Formula, Symmetry, Method, Result
Bi2 Cs1 K3 Na2, "P3m1, no. 156", r²SCAN+rVV10, mean Cs Bader volume 45.6 Å3; mean K Bader volume 27.0 Å3; mean Na Bader volume 14.8 Å3; mean Bi Bader volume 84.3 Å3
Ge2 Li3 Sc3 Sn1, "P-62m, no. 189", r²SCAN, mean Li Bader volume 3.4 Å3; mean Sc Bader volume 12.9 Å3; mean Sn Bader volume 45.1 Å3; mean Ge Bader volume 35.1 Å3
Mn3 N1 Ta3, "I4_1md, no. 109", r²SCAN, mean Ta Bader volume 15.3 Å3; mean Mn Bader volume 13.4 Å3; mean N Bader volume 9.9 Å3
Pd1 Rb1 Te1, "C2/m, no. 12", r²SCAN+rVV10, mean Rb Bader volume 29.6 Å3; mean Pd Bader volume 24.8 Å3; mean Te Bader volume 42.4 Å3
Hf1 Nb14 Ta1, "Cmmm, no. 65", r²SCAN, mean Hf Bader volume 16.2 Å3; mean Ta Bader volume 20.2 Å3; mean Nb Bader volume 18.3 Å3
F6 Mg1 Tl2 V1, "Fm-3m, no. 225", r²SCAN+U, mean Tl Bader volume 24.0 Å3; mean Mg Bader volume 4.6 Å3; mean V Bader volume 10.2 Å3; mean F Bader volume 13.1 Å3
In5 Pd7, "C2/m, no. 12", r²SCAN, mean Pd Bader volume 18.7 Å3; mean In Bader volume 16.5 Å3
Ca2 Ir3 Pt1 Sn4, "P-4m2, no. 115", r²SCAN, mean Ca Bader volume 14.3 Å3; mean Ir Bader volume 27.2 Å3; mean Pt Bader volume 24.5 Å3; mean Sn Bader volume 20.0 Å3
Fr1 O10 Sr2 Ta3, "P4/mmm, no. 123", r²SCAN, mean Fr Bader volume 37.5 Å3; mean Sr Bader volume 15.8 Å3; mean Ta Bader volume 9.3 Å3; mean O Bader volume 14.5 Å3
Eu3 O7 Ru1, "Cmcm, no. 63", r²SCAN, mean Eu Bader volume 14.9 Å3; mean Ru Bader volume 9.8 Å3; mean O Bader volume 13.0 Å3
Sr3In9Ge2, Immm, r²SCAN, mean Sr Bader volume 21.2 Å3; mean In Bader volume 29.5 Å3; mean Ge Bader volume 27.1 Å3
Au3 Bi2 In2, "C2/m, no. 12", r²SCAN+rVV10, mean Au Bader volume 23.9 Å3; mean In Bader volume 22.4 Å3; mean Bi Bader volume 27.9 Å3
B2 Ir1 Ru1 Sr1, "I-4m2, no. 119", r²SCAN, mean Sr Bader volume 19.2 Å3; mean Ru Bader volume 19.0 Å3; mean Ir Bader volume 21.6 Å3; mean B Bader volume 11.9 Å3
La5Ag5Zn2, C2/m, r²SCAN, mean La Bader volume 25.5 Å3; mean Ag Bader volume 29.5 Å3; mean Zn Bader volume 21.0 Å3
TbRuAsO, P4/nmm, r²SCAN, mean Tb Bader volume 14.9 Å3; mean Ru Bader volume 17.7 Å3; mean As Bader volume 20.4 Å3; mean O Bader volume 12.6 Å3
Pd5 Sb1 Te1, "P4/mmm, no. 123", r²SCAN, mean Pd Bader volume 17.3 Å3; mean Sb Bader volume 18.0 Å3; mean Te Bader volume 20.7 Å3
Ag1 In4 Pd2 Rh1, "R-3m, no. 166", r²SCAN, mean Rh Bader volume 19.0 Å3; mean Pd Bader volume 18.9 Å3; mean Ag Bader volume 18.2 Å3; mean In Bader volume 16.7 Å3
Ca2 Pt4 Zn3, "Cmce, no. 64", r²SCAN, mean Ca Bader volume 12.7 Å3; mean Pt Bader volume 23.5 Å3; mean Zn Bader volume 13.0 Å3
Al1 Ca1 Ir1, "Pbcm, no. 57", r²SCAN, mean Ca Bader volume 14.4 Å3; mean Ir Bader volume 36.8 Å3; mean Al Bader volume 9.5 Å3
La2PdGe3, Fmmm, r²SCAN, mean La Bader volume 22.9 Å3; mean Pd Bader volume 23.6 Å3; mean Ge Bader volume 23.4 Å3
LiIn2PaTe4, P2/m, r²SCAN+rVV10, mean Li Bader volume 4.4 Å3; mean In Bader volume 28.5 Å3; mean Pa Bader volume 22.6 Å3; mean Te Bader volume 42.6 Å3
Al1 Ba1 Ni1, "P2_13, no. 198", r²SCAN, mean Ba Bader volume 28.8 Å3; mean Ni Bader volume 29.7 Å3; mean Al Bader volume 17.7 Å3
FrAcO2, P63/mmc, r²SCAN, mean Fr Bader volume 36.1 Å3; mean Ac Bader volume 23.0 Å3; mean O Bader volume 17.5 Å3
HfTa5, Cmmm, r²SCAN, mean Hf Bader volume 15.6 Å3; mean Ta Bader volume 19.3 Å3